First-principles data

| Formula | Space group | Case | Functional | Result |
|---|---|---|---|---|
| Th₃Ni₃Sb₄ | I-43d | element: Sb | r2SCAN+rVV10, harmonic, at constant volume | r2SCAN harmonic phonon heat capacity at 298 K 241 J/(mol K) |
| Cu₃Al₂InO₆ | C2/m | - | PET-OMAD-S (machine-learned potential) | mean linear expansion coefficient α at 300 K 6.522 ppm/°C; mean Gruneisen parameter ⟨γ⟩ (300 K) 1.066; Cp (300 K) 226.3 J/(mol K); entropy at 298.15 K 233.8 J/(mol K) |
| Cs4KLiFe2F12 | R-3m | element: Fe | PET-OMat, harmonic (on a structure that the potential relaxed and DFT didn't) | upper-to-lower edge frequency ratio of the lowest phonon band gap (machine-learning potential, 1 if no gap) 1.09; zero-point energy from a machine-learned potential 37.2 meV/atom; harmonic lattice entropy at 298 K from ML force field phonons 698 J/(mol K); harmonic vibrational heat capacity at T = 298 K using a machine-learning force field (MLFF) 448 J/(mol K); MLIP-predicted mean iron phonon frequency 270 1/cm; one-dimensional root-mean-square displacement of iron at 298 K (MLIP) 0.110 Å |
| RbTlP₂Se₆ | Imm2 | element: Tl | a learned potential, harmonic, on a structure that the potential relaxed and DFT didn't | upper-to-lower edge frequency ratio of the lowest phonon band gap (machine-learning potential, 1 if no gap) 1.2; zero-point energy from a machine-learned potential 30.2 meV/atom; harmonic lattice entropy at 298 K from ML force field phonons 427 J/(mol K); MLIP-predicted mean thallium phonon frequency 36 1/cm |
| InGe7 | P-43m | element: In | PBEsol, harmonic, at constant volume | isochoric heat capacity at T = 298 K from harmonic lattice dynamics (DFT-PBEsol) 188.0 J/(mol K) |
| LuPa₂Sc₂Pt₅ | Cmcm | - | PBEsol, quasi-harmonic to first order, at constant pressure, with the electrons' part, if any | constant-pressure heat capacity at 300 K calculated with PBEsol 253 J/(mol K) |
| minrecordite (CaZnC₂O₆) | - | - | GGA-PBEsol | softest optical mode frequency at q = 0 (negative if unstable) 128.2 1/cm; mean linear expansion coefficient α at 300 K 8.786 ppm/°C; mean Gruneisen parameter ⟨γ⟩ (300 K) 1.036; Cp (300 K) 161.1 J/(mol K); entropy at 298.15 K 173.9 J/(mol K) |
| CaYIr₄ | F-43m | temperature: 300 | PET-OMAD, anharmonic (SCPH), at 300 K (on a structure that the potential relaxed and DFT didn't) | MLIP-based SCPH volume V at T = 300 K 17.61 A^3/atom; S_vib (300 K, SCPH, MLIP) 230.4 J/(mol K) |